Calculated properties

Crystal  Symmetry  System  Theory  Remark  Result
Li2Ba2ZrS5  C2/m, monoclinic  +0.5% isotropic strain within the (001) plane  DFT (PBEsol)  -  strain-induced change in total energy 0.363 meV per atom; average in-plane stress (tensile positive) 0.511 GPa
AlB2N3  P3m1  +2% biaxial strain in the (11-20) plane, other dimensions held  DFT (PBEsol)  -  strain-induced change in total energy 13.24 meV per atom; average in-plane stress (tensile positive) 13.87 GPa
Si2N2O  Cmc21, orthorhombic  +1.6% equibiaxial strain in (100), other strain components zero  r2SCAN meta-GGA  -  strain-induced change in total energy 6.375 meV per atom; average in-plane stress (tensile positive) 5.396 GPa
MgFePt2  P4/mmm, tetragonal  +1% isotropic strain within the (001) plane  EAM (force field)  doubtful: it relaxed to a cell whose proportions differ from the given one's by over 8%  strain-induced change in total energy 1.395 meV per atom; average in-plane stress (tensile positive) 1.446 GPa
KGeO6I  P312, trigonal  ε_[1-100] = +1.2%, uniaxial  r2SCAN+D3(BJ)  -  strain-induced change in total energy 1.021 meV per atom; uniaxial stress (tension positive) 1.890 GPa
C3Si  Pmma, orthorhombic  +4.5% isotropic strain within the (001) plane  DFT (PBEsol)  -  strain-induced change in total energy 56.21 meV per atom; average in-plane stress (tensile positive) 23.45 GPa
Ag5Al4  P-1  +1.5% uniaxial strain along [001], other dimensions held  SevenNet-0 (machine-learned potential)  -  strain-induced change in total energy 1.314 meV per atom; uniaxial stress (tension positive) 1.613 GPa
ordered Ba0.25Sr0.5Ca0.25Te  P2/m, monoclinic  +1% equibiaxial strain in (100), other strain components zero  PET-OMAD-S+D3(BJ) (machine-learned potential)  -  strain-induced change in total energy 1.806 meV per atom; average in-plane stress (tensile positive) 0.800 GPa
LiNbO3-type ZnSnO3  -  -0.75% isotropic strain within the (11-20) plane  BEEF-vdW  -  strain-induced change in total energy 1.240 meV per atom; average in-plane stress (tensile positive) -2.019 GPa
Mg3ZnO4  P-6m2  -0.75% biaxial strain in the (0001) plane  LAK  -  strain-induced change in total energy 1.227 meV per atom; average in-plane stress (tensile positive) -2.155 GPa
A15 Nb3Ge  Pm-3n, cubic  ε_[110] = -1.5%, uniaxial  DFT (PBEsol)  doubtful  strain-induced change in total energy -0.381 meV per atom
ZrIrZnIn  F-43m, cubic  ε_[110] = +1%, uniaxial  PET-OMat-S (machine-learned potential)  -  strain-induced change in total energy 0.253 meV per atom; uniaxial stress (tension positive) 0.449 GPa
Ga2GeTe  I-42d, tetragonal  +3% isotropic strain within the (001) plane  DFT-LDA  -  strain-induced change in total energy 12.15 meV per atom; average in-plane stress (tensile positive) 2.413 GPa
Sc2O3  Pbca, orthorhombic  +3.6% isotropic strain within the (100) plane  DFT (PBEsol)  doubtful: two programs disagree under PBEsol  strain-induced change in total energy 25.84 meV per atom
HfSn4Se10  P-3m1, trigonal  +1% isotropic strain within the (0001) plane  CHGNet 0.3.0+D3(BJ) (machine-learned potential)  -  strain-induced change in total energy 0.570 meV per atom; average in-plane stress (tensile positive) 0.280 GPa
SrRu2O6  P-31m, trigonal  -0.8% isotropic strain within the (10-10) plane  DFT (PBEsol)  -  strain-induced change in total energy 0.641 meV per atom; average in-plane stress (tensile positive) -0.949 GPa
HgGa4Sb4Te  R3m, rhombohedral  ε_[11-20] = -1%, uniaxial  DFT (PBEsol)  -  strain-induced change in total energy 0.628 meV per atom; uniaxial stress (tension positive) -0.698 GPa
InAu2Sb  P4/mmm, tetragonal  ε_[100] = +1%, uniaxial  DFT (PBEsol)  doubtful: the k-mesh, or the interpolation on it, may be too coarse  strain-induced change in total energy 0.313 meV per atom; uniaxial stress (tension positive) 0.257 GPa
Pt2Cu3Al5  P4/mmm, tetragonal  ε_[110] = +2.4%, uniaxial  EAM (force field)  doubtful: it relaxed to a cell whose proportions differ from the given one's by over 8%  strain-induced change in total energy 2.776 meV per atom; uniaxial stress (tension positive) 2.628 GPa
BaMg2AgSi  I4mm, tetragonal  +3% isotropic strain within the (001) plane  r2SCAN meta-GGA  -  strain-induced change in total energy 9.917 meV per atom; average in-plane stress (tensile positive) 2.118 GPa
LaGaSe2  P21  +1% biaxial strain in the (001) plane  DFT (PBEsol)  -  strain-induced change in total energy 1.818 meV per atom; average in-plane stress (tensile positive) 1.205 GPa
Mg2STe  P3m1  +2.25% biaxial strain in the (0001) plane  DFT (PBEsol)  -  strain-induced change in total energy 5.732 meV per atom; average in-plane stress (tensile positive) 1.444 GPa
Zn6S3Se2Te  R3m  +1.5% shear strain between [0001] and [1-100]  Stillinger-Weber (force field)  -  strain-induced change in total energy 0.457 meV per atom; τ 0.445 GPa
ordered GeTe0.5Se0.5  P4/mmm, tetragonal  ε_[110] = -0.5%, uniaxial  r2SCAN+rVV10  -  strain-induced change in total energy 0.381 meV per atom; uniaxial stress (tension positive) -0.897 GPa
KRhSe2  R3m, rhombohedral  +3% isotropic strain within the (0001) plane  r2SCAN meta-GGA  -  strain-induced change in total energy 16.40 meV per atom; average in-plane stress (tensile positive) 3.681 GPa
AuCu  Pm-3m  +2.4% biaxial strain in the (001) plane  EAM (force field)  -  strain-induced change in total energy -1.700 meV per atom; average in-plane stress (tensile positive) -1.289 GPa
IrCr2SbO8  Cmmm  -0.75% uniaxial strain along [001]  CHGNet 0.3.0 (machine-learned potential)  -  strain-induced change in total energy 0.469 meV per atom; uniaxial stress (tension positive) -1.810 GPa
monoclinic Cu2SiS3  Cc, monoclinic  shear strain of +1.8% between the [010] and [100] directions  DFT (PBEsol)  -  strain-induced change in total energy 0.737 meV per atom; τ 0.769 GPa
thortveitite (Sc2Si2O7)  C2/m, monoclinic  ε_[001] = +0.5%, uniaxial  rigid-ion Morse (force field)  -  strain-induced change in total energy 0.182 meV per atom; uniaxial stress (tension positive) 0.974 GPa
MgHfN2  I41/amd, tetragonal  uniaxial strain ∥ [100]: +3.6%, transverse dimensions constant  r2SCAN meta-GGA  -  strain-induced change in total energy 17.32 meV per atom; uniaxial stress (tension positive) 13.27 GPa
SnSb2Te4  R-3m  +2.4% biaxial strain in the (0001) plane  rVV10  -  strain-induced change in total energy 7.368 meV per atom; average in-plane stress (tensile positive) 1.410 GPa
PtSSe  C2/m, monoclinic  +2.4% isotropic strain within the (100) plane  rVV10  -  strain-induced change in total energy 12.98 meV per atom; average in-plane stress (tensile positive) 3.841 GPa